Simulation summary

We ran r²SCAN on Sc2GaBi [Cmcm] and found that its average net Bader charge per Sc atom is 1.51 e, its average net Bader charge per Ga atom is -1.45 e and its average net Bader charge per Bi atom is -1.57 e.
When CaCdGe [P-62m] is calculated with r²SCAN, the average net Bader charge per Ca atom is 1.37 e, the average net Bader charge per Cd atom is -0.04 e and the average net Bader charge per Ge atom is -1.33 e.
When Y2Ti3O9 [Pnma] is calculated with r²SCAN, the average net Bader charge per Y atom is 2.24 e, the average net Bader charge per Ti atom is 2.35 e and the average net Bader charge per O atom is -1.28 e.
When HoRh2Ge2 [I4/mmm] is calculated with r²SCAN, the average net Bader charge per Ho atom is 1.69 e, the average net Bader charge per Rh atom is -0.69 e and the average net Bader charge per Ge atom is -0.16 e.
We ran r²SCAN+U on La2Ti3VO10 [C222] and found that its average net Bader charge per La atom is 2.16 e, its average net Bader charge per Ti atom is 2.30 e, its average net Bader charge per V atom is 1.81 e and its average net Bader charge per O atom is -1.30 e.
We ran r²SCAN on La3Co3Al [Cmcm] and found that its average net Bader charge per La atom is 1.06 e, its average net Bader charge per Co atom is -1.18 e and its average net Bader charge per Al atom is 0.36 e.
When NbIr [Pmma] is calculated with r²SCAN, the average net Bader charge per Nb atom is 1.24 e and the average net Bader charge per Ir atom is -1.24 e.
We ran r²SCAN+rVV10 on C13H10O5 [P-1] and found that its average net Bader charge per C atom is 0.34 e, its average net Bader charge per H atom is 0.15 e and its average net Bader charge per O atom is -1.18 e.
We ran r²SCAN+U on YbV(AsO4)2 [C2/m] and found that its average net Bader charge per Yb atom is 2.17 e, its average net Bader charge per V atom is 2.09 e, its average net Bader charge per As atom is 2.85 e and its average net Bader charge per O atom is -1.24 e.
We ran r²SCAN on ErMn2Si2 [I4/mmm] and found that its average net Bader charge per Er atom is 1.60 e, its average net Bader charge per Mn atom is 0.13 e and its average net Bader charge per Si atom is -0.93 e.
We ran r²SCAN+rVV10 on C7H3NO6U [P212121] and found that its average net Bader charge per U atom is 3.09 e, its average net Bader charge per C atom is 0.66 e, its average net Bader charge per O atom is -1.13 e, its average net Bader charge per N atom is -1.33 e and its average net Bader charge per H atom is 0.12 e.
When Cu2O2F [I4/mmm] is calculated with r²SCAN, the average net Bader charge per Cu atom is 1.38 e, the average net Bader charge per O atom is -1.03 e and the average net Bader charge per F atom is -0.70 e.
When Sr2Pd3Bi5 [Cmc21] is calculated with r²SCAN+rVV10, the average net Bader charge per Sr atom is 1.36 e, the average net Bader charge per Pd atom is -0.68 e and the average net Bader charge per Bi atom is -0.13 e.
When PtGa3 [Cmcm] is calculated with r²SCAN, the average net Bader charge per Pt atom is -1.36 e and the average net Bader charge per Ga atom is 0.45 e.
We ran r²SCAN+rVV10 on MnIn4SnSe8 [R3m] and found that its average net Bader charge per Mn atom is 1.18 e, its average net Bader charge per In atom is 1.20 e, its average net Bader charge per Sn atom is 0.92 e and its average net Bader charge per Se atom is -0.86 e.
We ran r²SCAN on Mo2Cr3C2 [C2/m] and found that its average net Bader charge per Mo atom is 0.51 e, its average net Bader charge per Cr atom is 0.68 e and its average net Bader charge per C atom is -1.54 e.
We ran r²SCAN+rVV10 on Na6AtBr5 [C2/m] and found that its average net Bader charge per Na atom is 0.87 e, its average net Bader charge per At atom is -0.81 e and its average net Bader charge per Br atom is -0.88 e.
We ran r²SCAN on BaPdIrO6 [P312] and found that its average net Bader charge per Ba atom is 1.71 e, its average net Bader charge per Pd atom is 1.53 e, its average net Bader charge per Ir atom is 2.25 e and its average net Bader charge per O atom is -0.91 e.
When Pb2HgO2IBr [Cm] is calculated with r²SCAN+rVV10, the average net Bader charge per Pb atom is 1.30 e, the average net Bader charge per Hg atom is 0.86 e, the average net Bader charge per O atom is -1.13 e, the average net Bader charge per I atom is -0.55 e and the average net Bader charge per Br atom is -0.65 e.
We ran r²SCAN on Sc2MgPd2 [P4/mbm] and found that its average net Bader charge per Sc atom is 1.56 e, its average net Bader charge per Mg atom is 1.26 e and its average net Bader charge per Pd atom is -2.19 e.
We ran r²SCAN on Na3In2GaO6 [C2/m] and found that its average net Bader charge per Na atom is 0.87 e, its average net Bader charge per In atom is 1.88 e, its average net Bader charge per Ga atom is 1.93 e and its average net Bader charge per O atom is -1.38 e.
When FeRhPd2Pt2 [Pmc21] is calculated with r²SCAN, the average net Bader charge per Fe atom is 0.95 e, the average net Bader charge per Rh atom is -0.06 e, the average net Bader charge per Pd atom is -0.04 e and the average net Bader charge per Pt atom is -0.40 e.
When NaTl2RhCl6 [Fm-3m] is calculated with r²SCAN+rVV10, the average net Bader charge per Na atom is 0.88 e, the average net Bader charge per Tl atom is 0.80 e, the average net Bader charge per Rh atom is 1.05 e and the average net Bader charge per Cl atom is -0.59 e.
When Li2Cu2HfTe4 [C2/m] is calculated with r²SCAN+rVV10, the average net Bader charge per Li atom is 0.90 e, the average net Bader charge per Cu atom is 0.05 e, the average net Bader charge per Hf atom is 1.83 e and the average net Bader charge per Te atom is -0.93 e.
We ran r²SCAN+rVV10 on CsInP [C2/m] and found that its average net Bader charge per Cs atom is 0.71 e, its average net Bader charge per In atom is 0.52 e and its average net Bader charge per P atom is -1.23 e.
When Y2CoPt4Ga3 [P-4m2] is calculated with r²SCAN, the average net Bader charge per Y atom is 1.85 e, the average net Bader charge per Co atom is 0.30 e, the average net Bader charge per Pt atom is -1.32 e and the average net Bader charge per Ga atom is 0.42 e.
When LaY2ScS4 [P2/m] is calculated with r²SCAN, the average net Bader charge per La atom is 1.51 e, the average net Bader charge per Y atom is 1.75 e, the average net Bader charge per Sc atom is 1.62 e and the average net Bader charge per S atom is -1.66 e.
When MgIrIn [Pmmm] is calculated with r²SCAN, the average net Bader charge per Mg atom is 1.54 e, the average net Bader charge per Ir atom is -1.97 e and the average net Bader charge per In atom is 0.43 e.
We ran r²SCAN on ZrNb2Ru3 [Cmmm] and found that its average net Bader charge per Zr atom is 1.56 e, its average net Bader charge per Nb atom is 1.11 e and its average net Bader charge per Ru atom is -1.26 e.
We ran r²SCAN on Zr3IrCu2Al3 [P-62m] and found that its average net Bader charge per Zr atom is 1.52 e, its average net Bader charge per Ir atom is -4.14 e, its average net Bader charge per Cu atom is -2.23 e and its average net Bader charge per Al atom is 1.35 e.
When Y3ScZn8 [R3m] is calculated with r²SCAN, the average net Bader charge per Y atom is 1.46 e, the average net Bader charge per Sc atom is 1.40 e and the average net Bader charge per Zn atom is -0.72 e.
When C9H15BN8 [P-1] is calculated with r²SCAN+rVV10, the average net Bader charge per C atom is 0.73 e, the average net Bader charge per H atom is 0.02 e, the average net Bader charge per B atom is 2.07 e and the average net Bader charge per N atom is -1.11 e.